Simulation summary

Task: estimate the r²SCAN result for Ca2Ni3Ga2 (C2/m).
Answer: E_form -0.34 eV atom⁻¹

Q: What does r²SCAN give for fcc metallic lead?
A: The polycrystalline shear modulus G is 10.9 GPa, the aggregate Young's modulus is 30.2 GPa, the stiffness matrix element C11 is 51.9 GPa, the stiffness matrix element C12 is 41.2 GPa, the stiffness matrix element C13 is 41.2 GPa and the stiffness matrix element C33 is 51.9 GPa.
Measurements on it find a shear modulus of 5.4 GPa (approximate), a Young's modulus of 16 GPa, a C11 of 49.7 GPa (fcc, 298 K) and a C12 of 39 GPa (single crystal, 300 K).

Q: What does PBEsol give for the (111) surface of L12 PuPd3 (Pm-3m) (7.0 Å film)?
A: The average nearest-neighbor distance ⟨dNN⟩ is 2.807 Å, the slab thickness between the outermost nuclei is 4.765 Å and the min. internuclear distance is 2.794 Å.

Q: What does r²SCAN give for Nb14 Ru1 Ta1 (P4/mmm, #123) (remark: metallic, and in good metals electrons carry most of the heat)?
A: The bulk-to-shear modulus ratio is 5.25, the speed of sound (longitudinal) is 4.99 km s⁻¹, the transverse speed of sound is 1.95 km s⁻¹, the Debye velocity is 2.20 km s⁻¹, the ΘD is 252 K and the minimum lattice contribution to the thermal conductivity is 0.73 W/m-K.